DFT results

## BaMo0.7Sn0.3(PO4)2 (P-1, No. 2), random substitutional alloy
r2SCAN+U results
average Mo–O nearest-neighbor distance: 2.03 Å
average Sn–O nearest-neighbor distance: 2.04 Å

## Fe0.75Ni0.25TiO3 (R-3, No. 148), random substitutional alloy
r2SCAN+U results
average Ni–O nearest-neighbor distance: 2.10 Å
average Fe–O nearest-neighbor distance: 2.14 Å

## Ag2Zn0.25Fe0.75SiS4 (Pc, No. 7), random substitutional alloy
r2SCAN meta-GGA results
average Zn–S nearest-neighbor distance: 2.34 Å
average Fe–S nearest-neighbor distance: 2.33 Å